| crystal | space group | method | remark | result |
|---|---|---|---|---|
| AgCuHgI₄ | I4̄, no. 82 | r²SCAN+rVV10 | - | unit cell volume (14 atoms) 478.1 Å³ |
| Ca₂BeN₂ | I4/mmm, no. 139 | DFT-r2SCAN | - | unit cell volume 144.5 Å³; number of formula units Z 2; volume per atom 14.45 Å³ |
| Pt2GeSi | P21/m | PET-OMAD-S (machine-learned potential) | - | unit cell volume 124.2 Å³; number of formula units Z 2 |
| B20 FeSi | - | revPBE | - | unit cell volume (Z = 4) 89.55 Å³ |
| NaLaSn2O6 | P4/mmm | DFT-PBEsol | - | unit cell volume 132.1 Å³; number of formula units Z 1 |
| Pt₃Ag | C2/m, no. 12 | PET-OMAD-S (machine-learned potential) | - | unit cell volume (8 atoms) 122.5 Å³ |
| Hf4Ir7Ge6 | Im-3m | DFT-r2SCAN | - | unit cell volume (34 atoms) 541.3 Å³ |
| AgAl₃P₂Te₂ | P4̄m2, no. 115 | r²SCAN+rVV10 | - | unit cell volume 199.6 Å³; number of formula units Z 1 |
| Ag₂ZnSnSeTe₃ | Cm, no. 8 | MACE-MPA-0 (machine-learned potential) | - | unit cell volume 505.6 Å³; number of atoms in the cell 16 |
| CdO | I4/mcm | DFT-r2SCAN | - | unit cell volume 274.7 Å³; number of formula units Z 8 |
| MgCdS₂ | P3m1, no. 156 | AM05 | - | unit cell volume 97.28 Å³; number of formula units Z 1 |
| MnAs₂O₄ | I4̄, no. 82 | r²SCAN+U | - | unit cell volume 534.0 Å³; number of formula units Z 4 |
| CaAg₂GaS₄ | I4̄2m, no. 121 | DFT-r2SCAN | - | unit cell volume 334.3 Å³; number of atoms in the cell 16 |
| Ti₃Mo₅ | Im3̄m, no. 229 | SevenNet-l3i5 (machine-learned potential) | - | unit cell volume (Z = 2) 253.9 Å³ |
| Nb₇Ge | Pm3̄, no. 200 | DFT-HSE06 | - | unit cell volume 140.5 Å³; number of formula units Z 1 |
| YIn₂GaN₄ | Pmm2, no. 25 | DFT (LDA) | - | unit cell volume 116.0 Å³; number of formula units Z 1 |
| Mg₅S₄Te | R3m, no. 160 | PET-OMAD-S+D3(BJ) (machine-learned potential) | - | unit cell volume (hexagonal axes) 709.6 Å³; number of formula units Z 3 |
| NaCuF₂ | R3̄m, no. 166 | PBEsol+U | - | unit cell volume (hexagonal axes, Z = 3) 172.3 Å³ |
| MoCuAl4 | P4/mmm | EAM (force field) | doubtful: it relaxed to a cell whose proportions differ from the given one's by over 8% | unit cell volume (6 atoms) 114.1 Å³ |
| HfNi₂Sn₂ | P4/nmm, no. 129 | DFT-r2SCAN | - | unit cell volume 180.0 Å³; number of formula units Z 2; volume per atom 18.00 Å³ |
| KF | Fm3̄m, no. 225 | vdW-DF-cx | - | unit cell volume 153.3 Å³; number of formula units Z 4; volume per atom 19.16 Å³ |
| Ta₃MoW₂C₃ | P3m1, no. 156 | BEEF-vdW | - | unit cell volume 119.4 Å³; number of formula units Z 1 |
| TaMoN₂ | Imm2, no. 44 | DFT-PBEsol | - | unit cell volume 163.5 Å³; number of formula units Z 4; volume per atom 10.22 Å³ |
| FeSb₃O₆ | P6₃/mmc, no. 194 | r²SCAN+U+rVV10 | - | unit cell volume (Z = 2) 316.4 Å³ |